Formula, Space group, System, Method, Remark, Result
zirconium monogermanide (ZrGe), No. 62, -, SevenNet-l3i5 (machine-learned potential), -, formation enthalpy -0.81 eV/atom
BiCrSnO₆, No. 102, -, r2SCAN+U, -, "single-axis rms displacement u_rms (Bi, 298 K) 0.054 Å; single-axis rms displacement u_rms (Cr, 298 K) 0.055 Å; single-axis rms displacement u_rms (Sn, 298 K) 0.056 Å; single-axis rms displacement u_rms (O, 298 K) 0.078 Å"
B2 CuZr, -, -, WC, -, DOS within ~0.2 eV of EF 1.346 states/eV per atom; average vF 3.078 10⁵ m/s
Rb2Sr2(CO3)3, I213, -, r2SCAN meta-GGA, -, bulk modulus 46 GPa
V2Rh3Zn, P4/mmm, -, r2SCAN meta-GGA, -, single-crystal elastic constant C11 383 GPa; single-crystal elastic constant C12 90.6 GPa; single-crystal elastic constant C13 174 GPa; single-crystal elastic constant C33 293 GPa; single-crystal elastic constant C44 117 GPa; single-crystal elastic constant C66 75.0 GPa
ZrTi₄VN₆, No. 1, "neutral Ti vacancy (site 3 of 4), 36-atom supercell, elemental reference states", HSE06 hybrid DFT, doubtful: it includes the strain energy of another functional's geometry, formation energy E_f 3.01 eV
ScCrSi, Pnma, -, r2SCAN meta-GGA, -, ħω_p 1.88 eV; Fermi-surface rms average of vF 2.70 ×10⁵ m/s; interconnect figure of merit ρλ 38.3 ×10⁻¹⁶ Ω m²; smallest intraband plasma frequency 1.33 eV; max. plasma freq. 2.49 eV; ρ0λ along the best axis 23.2 ×10⁻¹⁶ Ω m²
MgIrCuIn, No. 216, -, r2SCAN meta-GGA, -, "CIELAB lightness L* 77; a* 3; b* (CIELAB color) 11; CIE 1976 a,b chroma 12"
YSeO, No. 64, -, HSE06 hybrid DFT, -, vt (polycrystal) 2.944 km/s; elastic Debye temperature θD 373.8 K
CeFeI₆, No. 162, -, r2SCAN+U+rVV10, -, hull distance 45 meV per atom; crystal density 5.00 g/cm³; formation energy E_f calculated with spin–orbit coupling (SOC) -0.943 eV/atom
CaCuAs, P63/mmc, Mg on Cu's site, r2SCAN with HSE06 band edges, -, trap level Et − Ev (+1/0) 0.49 eV; trap depth Ec − Et (+1/0) 0.02 eV
Cu₃VTe₂Se₂, No. 35, -, r2SCAN meta-GGA, -, max. EO coefficient rij 1.01 pm/V; (n³r)_max 27.6 pm/V; maximum electro-optic figure of merit n³r/ε (ε along the field) 2.76 pm/V
BeSnAsP, No. 9, -, Boltzmann equation in r2SCAN, -, "proportion of κL due to wave-like phonon tunnelling at 300 K (Boltzmann equation, r2SCAN) 0.11 %; max/min LTC anisotropy at 300 K (DFT-r2SCAN + BTE) 1.11; lowest principal lattice thermal conductivity at 300 K from the phonon Boltzmann equation with r2SCAN force constants 26.40 W/m-K; mean relative spectral width of the phonon modes at 300 K from Boltzmann transport theory at the r²SCAN level 0.40 %; directionally averaged lattice thermal conductivity κL at 300 K from the r2SCAN phonon BTE 27.98 W/m-K"
Sc3Pu(BO3)4, C2, -, r2SCAN shifted to the HSE06 gap, -, long-wavelength index of refraction 1.77; ion-clamped dielectric constant 3.14; n at 589 nm 1.79; zero-frequency electronic birefringence Δn(0) 0.063; 589 nm birefringence 0.066; Abbe value 60
CuAl₂Si₂As₅, No. 5, temperature: 300, "Boltzmann equation in PET-MAD, on a structure that the potential relaxed and DFT didn't", -, "fractional contribution of the wave-like channel to κph at T = 300 K from the BTE using a machine-learning potential (MLP) 0.51 %; 4ph share of the total scattering rate of heat-carrying phonons at 300 K (phonon BTE with an ML potential) 9.6 %; phonon mean free path at 50% cumulative lattice thermal conductivity at 300 K (BTE, machine-learning potential) 275.9 nm; lattice contribution to the a-axis thermal conductivity at 300 K (MLFF + BTE) 21.63 W/m-K; MLIP-based phonon thermal conductivity in the b direction at 300 K from Boltzmann transport theory 19.50 W/m-K; κph ∥ c (300 K, BTE, ML potential) 21.86 W/m-K"
Cs2LaF5, Pnma, -, r2SCAN meta-GGA, -, average volume per atom 21.8 A^3/atom
AcRh₃Sn₂, No. 191, -, r2SCAN meta-GGA, -, tin 5s occupation number per atom 1.2; occupied Sn 5s band center relative to the Fermi level -8.35 eV; tin 5p occupation number per atom 2.6; occupied Sn 5p band center relative to the Fermi level -3.65 eV
Ca₇Mg₂N₆, No. 12, -, r2SCAN meta-GGA, -, avg. on-site spring constant k of Ca 126 N/m; avg. on-site spring constant k of Mg 161 N/m; avg. on-site spring constant k of N 129 N/m
SrYGa₃, No. 63, -, r2SCAN meta-GGA, -, wavelength of the dip in R(λ) 420 nm; dip reflectivity R_dip 39 %
(0001) rhombohedral diantimony tritelluride surface, No. 166, "Te-terminated, with Sb beneath, from the bulk band edges", HSE06 hybrid DFT, -, E_vac − E_VBM 4.72 eV
Sr2RhAu3In4, P-4m2, -, r2SCAN meta-GGA, -, PDOS(EF) of strontium 4d orbitals per eV per atom of Sr 0.43; PDOS(EF) of rhodium 4d orbitals per eV per atom of Rh 0.98; PDOS(EF) of gold 5d orbitals per eV per atom of Au 0.097; PDOS(EF) of indium 5s orbitals per eV per atom of In 0.054; PDOS(EF) of indium 5p orbitals per eV per atom of In 0.51
SnBiAs, No. 12, -, r2SCAN+rVV10, -, "CIELAB lightness L* 78; a* 0.00; b* (CIELAB color) -4; CIE 1976 a,b chroma 4"
Ti₅In, No. 65, -, r2SCAN meta-GGA, -, PDOS(EF) of titanium 3d orbitals per eV per atom of Ti 0.82; PDOS(EF) of indium 5s orbitals per eV per atom of In 0.009; PDOS(EF) of indium 5p orbitals per eV per atom of In 0.27
KFeB₄O₆F₃, No. 14, -, r2SCAN+U, -, electron effective mass along the c axis 14 m0